Computed values

YMn3Al9 (C2/m) by DFT-r2SCAN => E_hull 0.0 meV per atom, atomization energy per atom 3.88 eV per atom, DOS at EF 0.40 per eV per atom, bare Sommerfeld coefficient 12.3 mJ/(mol K²), ρ 4.03 g/cm³
Sc2RhCu (Pmma) by DFT-r2SCAN => E_hull 1 meV per atom, atomization energy per atom 5.02 eV per atom, DOS at EF 0.52 per eV per atom, bare Sommerfeld coefficient 4.96 mJ/(mol K²), ρ 6.34 g/cm³
Ca3Ir2Ge2 (Pbcm) by DFT-r2SCAN => E_hull 0.0 meV per atom, atomization energy per atom 4.80 eV per atom, DOS at EF 0.32 per eV per atom, bare Sommerfeld coefficient 5.32 mJ/(mol K²), ρ 7.16 g/cm³, ΔHf (incl. SOC) -0.753 eV per atom
C-type lutetium pyrosilicate (Lu2Si2O7) by PBEsol, quasi-harmonic to first order, at constant pressure, with the electrons' part, if any => isobaric heat capacity Cp at 300 K (PBEsol) 191 J/(mol K)
A15 Cr3Pt (Pm-3n) by DFT-PBEsol => lowest zone-center optical phonon frequency (negative if imaginary) 86.94 cm^-1, average linear thermal expansion coefficient at 300 K 7.725 ppm/°C, thermodynamic Grüneisen parameter γth at 300 K 2.034, isobaric heat capacity Cp at T = 300 K 97.24 J/(mol K), entropy at 298.15 K 120.28 J/(mol K)
VHf2SSe5 (Cm), constrained to the VPt2SSe5 lattice by PBEsol+DMFT => Sommerfeld coefficient γ 31.572 mJ/(mol K²)
SrCaS2 (R-3m) by PET-OMAD-S (machine-learned potential) => entropy at 298.15 K 125.68 J/(mol K)
NaI2 (C2/c) by r²SCAN+rVV10 => E_hull 78 meV per atom, atomization energy per atom 2.25 eV per atom, DOS at EF 0.16 per eV per atom, bare Sommerfeld coefficient 1.11 mJ/(mol K²), ρ 4.17 g/cm³, ΔHf (incl. SOC) -0.895 eV per atom